compound & symmetry & functional & remark & total magnetic moment per formula unit [Bohr magnetons] \\
\hline
Fr2TlFeF6 & Fm-3m, No. 225 & r2SCAN+U & - & 0.00 \\
CsReF6 & R-3m, No. 166 & mTASK & - & 2.0 \\
SbTiO3 & P4mm & PBE & another spin order may be lower & 0.78 \\
YCu4O8Cl & I4/mmm, No. 139 & r²SCAN & - & 2.00 \\
TaTiO4 & Cmmm, No. 65 & PBE & - & 0.75 \\
Au2CdMnCl6 & R3, No. 146 & TPSS & another spin order may be lower & 5.0 \\
Li2GeSe3 & Cmc21 & r²SCAN & - & 0.00 \\
silver tungsten sulfide (Ag2WS4) & I-42m, No. 121 & r2SCANh & - & 0.00 \\